DFT results

Q: What does r2SCAN+rVV10 give for Ca<sub>2</sub>AgO<sub>3</sub> (space group #71)?
A: The cell volume is 162.0 Å³ and the number of formula units Z is 2.